Computed values

Formula, Symmetry, Functional, Spin magnetisation [T]
orthorhombic CoIrMnTa, "Pmmm, orthorhombic", r2SCAN + SOC, 1.16
orthorhombic Cl8CrLi5, "Cmmm, orthorhombic", r2SCAN + SOC, 0.13
Li6Ru2O7, P-1, r2SCAN + SOC, 0.34
tetragonal CoGa2Ir2Mn2V, "P-4m2, tetragonal", r2SCAN + SOC, 0.54